[PBE] ZrO2 (space group P42/nmc, No. 137): unit cell volume = 68.71 Å³, number of formula units Z = 2